Calculated properties

Formula; Symmetry; Case; Method; Binding energy of a single interstitial O atom [eV]; Lattice volume expansion due to a single oxygen interstitial [Å^3]; Change in the cell's net magnetic moment due to a single oxygen interstitial [μB]
Cs5GdO4; Cm, monoclinic; O_i center; r2SCAN; 0.93; 7.1; 0.00
Nb5GaSn3; P6_3/mcm, hexagonal; O_i center; r2SCAN; 1.50; 12.3; 0.00